First-principles data

## LaPtCuAl$_{5}$ (space group Imm2)
DFT (r2SCAN) results
resistivity times mean free path along worst axis: 20.3 ×10⁻¹⁶ Ω m²

## Ti$_{5}$Mn$_{4}$Sn (space group P4/mmm)
DFT (r2SCAN) results
resistivity times mean free path along worst axis: 42.1 ×10⁻¹⁶ Ω m²

## Ca2LaRu (space group Pnma)
DFT (r2SCAN) results
resistivity times mean free path along worst axis: 51.4 ×10⁻¹⁶ Ω m²
spin polarisation of current: 4 %

## Ca$_{4}$Cu$_{3}$Ag (space group Pmm2)
DFT (r2SCAN) results
resistivity times mean free path along worst axis: 22.6 ×10⁻¹⁶ Ω m²

## Sc$_{2}$ZrS (space group R3m)
DFT (r2SCAN) results
resistivity times mean free path along worst axis: 19.3 ×10⁻¹⁶ Ω m²

## Ir$_{2}$FeSi (space group P4/mmm)
DFT (r2SCAN) results
resistivity times mean free path along worst axis: 83.8 ×10⁻¹⁶ Ω m²

## ZrRh$_{2}$Ir (space group P4/mmm)
DFT (r2SCAN) results
resistivity times mean free path along worst axis: 8.03 ×10⁻¹⁶ Ω m²

## Ca$_{2}$NiRh$_{4}$Sb$_{3}$ (space group P-4m2)
DFT (r2SCAN) results
resistivity times mean free path along worst axis: 25.4 ×10⁻¹⁶ Ω m²
spin polarisation of current: 40 %

## TiFeC (space group P-62m)
DFT (r2SCAN) results
resistivity times mean free path along worst axis: 54.4 ×10⁻¹⁶ Ω m²

## HfRhIrIn (space group I-4m2)
DFT (r2SCAN) results
resistivity times mean free path along worst axis: 99.4 ×10⁻¹⁶ Ω m²

## Cu$_{3}$Rh$_{3}$Se$_{8}$ (space group R-3m)
DFT (r2SCAN) results
resistivity times mean free path along worst axis: 32.5 ×10⁻¹⁶ Ω m²

## ordered In$_{0.2}$Ga$_{0.4}$Al$_{0.4}$ (space group C2/m)
DFT (r2SCAN) results
resistivity times mean free path along worst axis: 17.4 ×10⁻¹⁶ Ω m²